N on O's site in RbZr2(PO4)3 in R-3c (site 36f at 0.05 0.21 0.2) was studied in r2SCAN with HSE06 band edges, where its PL band width W(300 K) for electron capture by the 0 state equals 0.87 eV.
Within r2SCAN with HSE06 band edges, substitutional Co on the Zr site in monoclinic O2Zr in P2_1/c, No. 14 is found to have a PL band width W(300 K) for electron capture by the -1 state of 0.60 eV.